First-principles data

Formula & Symmetry & Method & Result \\
\hline
NiTeF6 & R-3 & r²SCAN+U & Neel temperature 11 K; mean field temperature 15 K; Curie Weiss temperature -18 K; magnon bandwidth 4.7 meV; fastest magnon speed 2.8 km/s; slowest magnon speed 2.2 km/s \\
Sr2FeO3Br & P4/nmm, tetragonal & r²SCAN & Neel temperature 349 K; mean field temperature 780 K; Curie Weiss temperature -729 K; magnon bandwidth 87 meV; fastest magnon speed 37 km/s \\
MnGe3Cl8 & P1, triclinic & r²SCAN+U+rVV10 & Neel temperature 8.9 K; mean field temperature 43 K; Curie Weiss temperature -43 K; magnon bandwidth 4.4 meV; fastest magnon speed 3.5 km/s; slowest magnon speed 0.31 km/s \\
strontium iron oxide Sr3Fe2O5 & Cmmm, orthorhombic & r²SCAN & Neel temperature 246 K; mean field temperature 497 K; Curie Weiss temperature -401 K; magnon bandwidth 69 meV; fastest magnon speed 31 km/s \\